orthorhombic GaInPAs [Pmm2] | r2SCAN meta-GGA | cell length a 4.063 Å | cell parameter along the b axis 4.089 Å | c lattice constant 5.817 Å | ρ 4.990 g/cm³ | mean distance to the closest neighbouring atom 2.457 Å | shortest Ga nearest-neighbour distance 2.409 Å
orthorhombic La<sub>2</sub>AlCd intermetallic [Cmmm] | vdW-DF3-opt2 | V/N 28.2 A^3/atom